MoAs2 (C2/m) | DFT-r2SCAN | dimensionless electron–phonon coupling (EPC) strength λ 0.44 | relative contribution of the three lowest phonon branches to λ 39 % | SC transition temperature (Tc) 0.67 K | T_c^aniso 0.89 K | McMillan T_c 0.76 K | Allen–Dynes T_c 0.77 K [experiment: superconducting temperature = 0.41 K]
WNiP2 (P63/mmc) | PBEsol + SOC | dimensionless electron–phonon coupling (EPC) strength λ 0.30 | relative contribution of the three lowest phonon branches to λ 50 % | SC transition temperature (Tc) 0.00 K | T_c^aniso 0.00 K | γ (with electron-phonon mass enhancement) 3.1 mJ/(K² mol of formula units) | D(E_F) including both spins 0.25 per eV per atom